Calculated properties

compound, symmetry, functional, remark, result
TlMnZrTe3, Cmcm, r2SCAN+rVV10, -, distance between the nearest manganese and tellurium atoms 2.67 Å; distance between the nearest zirconium and tellurium atoms 2.95 Å; distance between the nearest thallium and tellurium atoms 3.47 Å
Sc3ZnC4, Immm, DFT (r2SCAN), "metallic, and in good metals electrons carry most of the heat", B/G 1.35; longitudinal sound velocity 8.45 km/s; transverse elastic wave velocity v_t 5.15 km/s; Debye velocity 5.69 km/s; Θ_D 747 K; amorphous limit of the lattice thermal conductivity 2.0 W/mK